Computed values

Formula & Space group & Case & Method & Electron mobility (μ_e) in the PD [cm2/V·s] & Hole drift mobility in the photodiode [cm2/V·s] \\
\hline
BaLuAgSe3 & Cmcm & - & AMSET (on HSE06's bands) & 20.4 & 23.3 \\
Ba3Zr2O7 & I4/mmm & wavelength: 193, thickness: 2000, diameter: 80, bias: 5, gap: HSE06, bands: semilocal & AMSET (on r2SCAN's bands) & 47.4 & 3.8 \\